DFT results

Ge4VW [P4/mmm] by MACE-MPA-0 (machine-learned potential) -> volume of the unit cell 90.91 Å³, number of atoms in the cell 6